First-principles data

Be2ZnCd2SSe4 (space group Cc), P1 atomic arrangement with 58% mixed pairs / PBEsol0 (remark: doubtful: it includes the strain energy of another functional's geometry) / energy relative to the Cm order with 42% unlike pairs -1.020 meV/atom